## Ba₂BiAlTe₃Se₂ in Pnma, no. 62, pair: Se Te
a learned potential, in random cells that it relaxed and DFT didn't results
ordering energy by a learned potential, in cells that it relaxed and DFT didn't: 16 meV per atom

## barium magnesium aluminum nitride (BaMg₂Al₂N₄) in Cm, no. 8
DFT-r2SCAN results
bulk over shear modulus: 1.45
longitudinal sound speed: 7.86 km/s
transverse sound speed: 4.71 km/s
mean sound speed: 5.21 km/s
Debye temperature: 663 K
minimum lattice thermal conductivity: 1.8 W/(m K)